{"formula": "Ta₅As₂P₃", "sg": "P6̄m2", "xc": "DFT-HSE06", "volume of the conventional unit cell [Å³]": 162.4, "number of formula units Z": 1, "volume per atom [Å³]": 16.24}
{"formula": "SrNi2As2", "sg": "I4/mmm", "xc": "DFT-r2SCAN", "volume of the conventional unit cell (10 atoms) [Å³]": 182.6}
{"formula": "cesium copper antimonide Cs₅CuSb₂", "sg": "R3̄m", "xc": "DFT-PBEsol", "volume of the conventional unit cell (hexagonal axes) [Å³]": 1018, "number of formula units Z": 3}
{"formula": "ordered BaZr₀.₅Ti₀.₅O₃", "sg": "P4/mmm", "xc": "DFT-PBEsol", "volume of the unit cell [Å³]": 135.4, "number of atoms in the cell": 10}
{"formula": "potassium barium copper oxide KBaCuO₃", "sg": "Pbca", "xc": "r²SCAN+U", "cell volume (48 atoms) [Å³]": 867.4}
{"formula": "Hf-Sn compound Hf₃Sn", "sg": "Pm3̄n", "xc": "PET-OMat-S (machine-learned potential)", "volume of the unit cell [Å³]": 174.7, "number of atoms in the cell": 8}
{"formula": "K₂InBiIBr₅", "sg": "P1", "xc": "DFT-HSE06", "unit cell volume [Å³]": 412.6, "number of atoms in the cell": 10}
{"formula": "Rh-Cu-Au compound Rh₈CuAu", "sg": "P4/m", "xc": "PET-MAD-S 1.6 (machine-learned potential)", "unit-cell volume [Å³]": 139.2, "number of atoms in the cell": 10}
{"formula": "CsRbGeCl₄", "sg": "I4mm", "xc": "DFT-HSE06", "unit-cell volume [Å³]": 470.7, "number of formula units Z": 2}
{"formula": "antifluorite sodium monoxide", "xc": "DFT (LDA)", "conventional cell volume (12 atoms) [Å³]": 157.9, "volume per atom [Å³]": 13.16}
{"formula": "In₂NAs", "sg": "P3m1", "xc": "DFT-PBEsol", "unit cell volume [Å³]": 85.07, "number of atoms in the cell": 4}
{"formula": "Sr₂Bi₂O₂S₃", "sg": "C2/m", "xc": "DFT-r2SCAN", "volume of the conventional unit cell [Å³]": 412.5, "number of atoms in the cell": 18, "volume per atom [Å³]": 22.92}